Formula	Symmetry	Theory	Result
cubic Laves phase Zn₂Zr	-	DFT (PBE)	unit cell volume 399.0 Å³; number of formula units Z 8
GaZnTi₂	Fm3̄m	r2SCAN meta-GGA	unit cell volume 246.4 Å³; number of atoms in the cell 16
RuIrPtNi	Pmmm	vdW-DF-cx	unit cell volume 53.65 Å³; number of atoms in the cell 4
Al₄₄LaSi₁₅	P4/m	r2SCAN meta-GGA	unit cell volume 949.2 Å³; number of formula units Z 1
MoTiZr₂N₄	I4/mmm	r2SCAN meta-GGA	unit cell volume (16 atoms) 176.3 Å³; volume per atom 11.02 Å³
Nb₃C₂	P3̄m1	HSE06 hybrid DFT	unit cell volume 64.39 Å³; number of formula units Z 1
RhIr₃Mo₄	I4/mmm	DFT (PBEsol)	unit cell volume 231.5 Å³; number of formula units Z 2
Sb₄TeSe₃Cl₄	P3m1	r²SCAN+D4	unit cell volume (12 atoms) 354.6 Å³; volume per atom 29.55 Å³
LiVO(PO₄)·2H₂O	Cmce	r²SCAN+U	unit cell volume (112 atoms) 1025 Å³
Al₃B₃As₄Sb₂	P3m1	r2SCAN meta-GGA	unit cell volume 240.1 Å³; number of formula units Z 1
CoK₂P₄O₁₂	Cc	r²SCAN+U	unit cell volume 1044 Å³; number of formula units Z 4
rock-salt SnP	Fm-3m	PW91	unit cell volume (Z = 4) 175.6 Å³